Crystal, Space group, Theory, Energy separation of the spin-split valence bands [meV], Valence-band spin-splitting strength α_v [eV Å], Spin-orbit-induced spin splitting in the conduction band [meV], Coefficient α of the linear-in-k spin splitting in the conduction band [eV Å]
Sc2(TeO3)3, P63/m, r2SCAN + spin-orbit coupling, 0.00, 0.00, 0.00, 0.00